Computed values

PBE+U predicts that Na₃Li₂CrO₄ (Pmn2₁) has a volume of the conventional unit cell of 243.8 Å³, a number of formula units Z of 2 and a volume per atom of 12.19 Å³. r2SCAN predicts that FePdNi₂B₂ (Fmm2) (remark: not the ground state) has a volume of the conventional unit cell of 231.1 Å³, a number of formula units Z of 4 and a volume per atom of 9.628 Å³. r2SCAN predicts that KYHf₃CN₄ (P6₃mc) has a volume of the conventional unit cell of 275.4 Å³, a number of formula units Z of 2 and a volume per atom of 13.77 Å³. MACE-MPA-0 (machine-learned potential) gives CsRb₃Pt₂Cl₁₂ (P4̄m2) a volume of the conventional unit cell (18 atoms) of 572.1 Å³.